DFT-PBE predicts that VAs in P63/mmc has a volume of the conventional unit cell of 61.07 Å³ and a number of atoms in the cell of 4.
r2SCAN0 predicts that beta-CdP2 in P43212 has a conventional cell volume of 555.6 Å³ and a number of atoms in the cell of 24.
r2SCAN+rVV10 gives NbScOSe3 in P42/mmc a unit cell volume (Z = 2) of 258.6 Å³.
DFT-PBE predicts that Ge3Sn3N8 in P-6 has a unit-cell volume of 206.0 Å³ and a number of formula units Z of 1.
PBE+D3(BJ) predicts that HfTe2 in P-3m1 has a volume of the conventional unit cell (Z = 1) of 85.62 Å³.
DFT-PBE predicts that ScNbCo2Sb2 in Cm has a conventional cell volume of 652.0 Å³ and a number of formula units Z of 6.
SevenNet-0 (machine-learned potential) predicts that AlV2C MAX phase has a unit cell volume of 96.56 Å³, a number of formula units Z of 2 and a volume per atom of 12.07 Å³.
MACE-MPA-0 (machine-learned potential) predicts that Ga4Ti2Hf in Immm has a unit cell volume (14 atoms) of 232.9 Å³.
DFT-r2SCAN gives BiSc4Sb2 in I-42d a unit cell volume (28 atoms) of 677.0 Å³.
SevenNet-0 (machine-learned potential) gives Zn2SnGeAs4 in I-4 a volume of the unit cell (16 atoms) of 398.4 Å³ and a volume per atom of 24.90 Å³.
PET-OMAD-S (machine-learned potential) gives YMg5Ca2 in I4/mmm a conventional cell volume of 430.3 Å³ and a number of atoms in the cell of 16.
r2SCAN+rVV10 gives PdBa2P in P21/m a unit cell volume of 238.9 Å³, a number of atoms in the cell of 8 and a volume per atom of 29.86 Å³.
DFT-r2SCAN gives CuPd3As in P21/m a cell volume of 145.8 Å³ and a number of formula units Z of 2.
MACE-MPA-0 (machine-learned potential) gives Ga2Sc5N7 in C2/m a unit cell volume (Z = 2) of 308.6 Å³.
MACE-MPA-0 (machine-learned potential) gives ordered In0.5Al0.5N in P3m1 a unit-cell volume (8 atoms) of 106.0 Å³.
CHGNet 0.3.0 (machine-learned potential) gives MoW2Si6 in C222 a cell volume (Z = 2) of 245.0 Å³.
r2SCAN+rVV10 predicts that RbBSe3 in P21/c has a conventional cell volume of 528.6 Å³ and a number of formula units Z of 4.
PET-OMAD-S (machine-learned potential) predicts that Ir3Ag in Pm-3m has a volume of the unit cell (4 atoms) of 58.45 Å³.
DFT-PBE gives vacancy-ordered double perovskite PtCs2Cl6 a volume of the unit cell of 1169 Å³ and a number of formula units Z of 4.
rev-vdW-DF2 gives Hf2TiSe6 in P-31m a conventional cell volume (Z = 1) of 213.6 Å³ and a volume per atom of 23.73 Å³.
DFT-PBEsol predicts that Ni2Pt7 in P-31m has a unit cell volume (Z = 1) of 127.7 Å³ and a volume per atom of 14.19 Å³.
PET-OMAD-S (machine-learned potential) predicts that SnSrSe2 in R-3m has a unit cell volume (hexagonal axes, Z = 3) of 341.6 Å³.
PET-MAD-S 1.6 (machine-learned potential) gives Pb3Mg2S3Se2 in R3m a unit-cell volume (hexagonal axes) of 723.3 Å³ and a number of formula units Z of 3.
DFT-PBE predicts that ScInO3 in R3c has a unit cell volume (hexagonal axes) of 378.9 Å³ and a number of formula units Z of 6.
HSE06+D3 predicts that ErOI in P4/nmm has a cell volume of 131.2 Å³ and a number of formula units Z of 2.
DFT-PBE predicts that MnCdS2 in P3m1 (remark: not the ground state) has a conventional cell volume (4 atoms) of 96.94 Å³.
EAM (force field) gives AuPd3 in Cmmm a conventional cell volume of 122.2 Å³ and a number of atoms in the cell of 8.
HISS predicts that Ca3Ag2Al in P4/mmm has a unit cell volume (6 atoms) of 158.6 Å³.
DFT-r2SCAN predicts that Mn5MoTaHf2 in R-3m has a cell volume (hexagonal axes) of 830.0 Å³ and a number of formula units Z of 6.
DFT-r2SCAN predicts that Hf2GeSiTe8 in Pmmm has a cell volume (12 atoms) of 374.8 Å³ and a volume per atom of 31.24 Å³.
DFT-PBEsol predicts that WZ InP has a unit cell volume (4 atoms) of 101.3 Å³.
DFT-r2SCAN predicts that Cd3HgSe4 in Pmn21 has a conventional cell volume of 464.7 Å³, a number of formula units Z of 2 and a volume per atom of 29.04 Å³.